trigonal Fe2Ga3 (P-3m1)
functional: MACE-MPA-0 (machine-learned potential)
unit-cell volume (Z = 1): 73.18 Å³

monoclinic Rb2LuInBr6 (Pc)
functional: r2SCAN+rVV10
conventional cell volume (20 atoms): 717.2 Å³
volume per atom: 35.86 Å³

Ag6BiPSe8 (F-43m)
functional: GGA-PBEsol
unit cell volume (Z = 4): 1656 Å³
volume per atom: 25.88 Å³

orthorhombic HfNi2B2 (Fmmm)
functional: r²SCAN
cell volume (20 atoms): 201.9 Å³

L12 TiPd3 (Pm-3m)
functional: MACE-MPA-0 (machine-learned potential)
cell volume V: 60.50 Å³
number of atoms in the cell: 4

monoclinic C4H5N5O4 (Pc)
functional: r2SCAN+rVV10
unit-cell volume (36 atoms): 337.0 Å³

orthorhombic SnO (tin(II) oxide) (P212121)
functional: r²SCAN
unit cell volume: 315.0 Å³
number of formula units Z: 8
volume per atom: 19.69 Å³

TaW7 (P2/m)
functional: EAM (force field)
unit-cell volume (Z = 1): 128.5 Å³
volume per atom: 16.06 Å³

cubic Ba2CoReO6 (Fm-3m)
functional: r2SCAN+U
volume of the conventional unit cell (40 atoms): 530.4 Å³

Ge5Si (P21/m)
functional: MACE-MPA-0 (machine-learned potential)
volume of the unit cell (Z = 2): 273.3 Å³
volume per atom: 22.78 Å³

monoclinic YAl3O6 (Pm)
functional: MACE-MPA-0 (machine-learned potential)
unit cell volume (10 atoms): 113.3 Å³

orthorhombic BaSi3P4S (I212121)
functional: r2SCAN+rVV10
cell volume: 766.4 Å³
number of atoms in the cell: 36

orthorhombic BaWSe4 (Pnma)
functional: HSE
volume of the unit cell: 793.2 Å³
number of formula units Z: 4

chalcopyrite silver gallium ditelluride
functional: DFT-LDA
cell volume V: 463.4 Å³
number of formula units Z: 4
volume per atom: 28.96 Å³

monoclinic SnZnSeTe (Cc)
functional: r²SCAN
remark: doubtful: it relaxed to a cell whose proportions differ from the given one's by over 8%
volume of the conventional unit cell (Z = 4): 470.6 Å³

monoclinic Na2PbTcF8 (P2/m)
functional: r²SCAN
unit-cell volume (12 atoms): 174.2 Å³

Li4OBr2 (I4/mmm)
functional: GGA-PBE
unit cell volume: 216.0 Å³
number of formula units Z: 2
volume per atom: 15.43 Å³

EuIn4 (C2/m)
functional: r²SCAN
unit cell volume: 553.2 Å³
number of atoms in the cell: 20

monoclinic Mn2W (C2/m)
functional: PET-OMat-S (machine-learned potential)
volume of the unit cell: 156.0 Å³
number of formula units Z: 4
volume per atom: 13.00 Å³

orthorhombic Ca3MgO4 (Pmmm)
functional: mBEEF
volume of the unit cell: 104.9 Å³
number of atoms in the cell: 8

cubic K2S (dipotassium monosulfide) (Fm-3m)
functional: r²SCAN
volume of the unit cell: 406.2 Å³
number of atoms in the cell: 12

tetragonal Be2GeSiP4 (I-4)
functional: r2SCAN+rVV10
unit-cell volume: 271.5 Å³
number of atoms in the cell: 16

EuO (Fm-3m)
functional: r²SCAN
volume of the unit cell: 128.0 Å³
number of atoms in the cell: 8

orthorhombic B4N3P (Pmm2)
functional: DFT-LDA
unit cell volume: 82.57 Å³
number of atoms in the cell: 8
volume per atom: 10.32 Å³